First-principles data

Within r2SCAN+U, CuCr2O6 (space group P-1, #2) is found to have a bulk modulus of 55 GPa.
Within r2SCAN+DMFT at 600 K, Ca4Mo3O10 (space group I4/mmm, #139) is found to have a magnetic ions' share of the states at the poorer edge of the gap by DMFT, taken as 0 if there is no gap or a wide band sets it of 0.00 %.
FeSeS (space group Pmn2_1, #31) was studied in r2SCAN, where its rms displacement at 298 K (S, a) equals 0.061 Å, its rms displacement at 298 K (S, b) equals 0.057 Å and its rms displacement at 298 K (S, c) equals 0.060 Å.
Within r2SCAN, the 121Sb Mössbauer resonance in Fe2Pd8Sb (space group C2/m, #12) is found to have an isomer shift against InSb (Sb) of 1.34 mm/s, a quadrupole coupling (Sb) of 4.12 mm/s, a field gradient Vzz (Sb) of -9.40 ×10²¹ V/m² and a field gradient's asymmetry (Sb) of 0.19.
Within r2SCAN with HSE06 band edges, interstitial H in Ag2GaAlS4 (space group I-4, #82) (in the growth that favours it most) is found to have a formation energy with Fermi level at valence band top (charge +1) of 0.22 eV, a formation energy with Fermi level at valence band top (charge 0) of 2.47 eV and a formation energy with Fermi level at valence band top (charge -1) of 4.00 eV.
Mg3MnO4 (space group Pm-3m, #221) was studied in r2SCAN+U, where its electron effective mass equals 0.35 m_e.
Na2SrCl4 (space group Cmcm, #63) was studied in r2SCAN+rVV10, where its bulk modulus equals 29 GPa.
Within r2SCAN, Ag2CdSiSeS3 (space group Cm, #8) is found to have a shear modulus of 16.4 GPa, a Young's modulus of 45.1 GPa, a Poisson ratio of 0.37, a density of 4.79 g/cm³, a hydrostatic bulk modulus of 59.0 GPa and a universal anisotropy index of 0.53.